DFT results

compound, symmetry, functional, photon energy hν at the 1 per micron onset of direct absorption [eV], calculated excess of the optical onset over the energy gap [eV], photon energy hν at the 10 per micron onset of direct absorption [eV], direct contribution to the absorption coefficient at 589 nm [per μm], maximum theoretical PV efficiency for a 0.5-micrometer-thick absorber (direct absorption only) [%]
UCe2K2S6, C2/m, r2SCAN+rVV10 shifted to the HSE06 gap, 2.85, 0.00, 2.85, 0.00, 3.9
MgTl3Rb3Br8, R-3m, r2SCAN+rVV10 shifted to the HSE06 gap, 4.41, 0.14, 4.91, 0.00, 0.0
K2Pb3C3O9F2, P63/mmc, r2SCAN shifted to the HSE06 gap + spin-orbit coupling, 4.61, 0.32, 4.64, 0.00, 0.0
PbNa2At4, Cmmm, r2SCAN+rVV10 shifted to the HSE06 gap, 3.13, 0.21, 3.49, 0.00, 2.9
SrPtF6, P-31c, r2SCAN shifted to the HSE06 gap, 5.13, 0.24, 7.40, 0.00, 0.0
MnBaGe2Cl8, P-1, r2SCAN+U+rVV10 shifted to the HSE06 gap, 4.10, 0.26, 4.43, 0.00, 0.0
Cu3Mo2O10H2, P-1, r2SCAN shifted to the HSE06 gap, 3.92, 0.09, 4.55, 0.00, 0.1
CsPOS2, Immm, r2SCAN+rVV10 shifted to the HSE06 gap, 4.64, 0.51, 4.78, 0.00, 0.0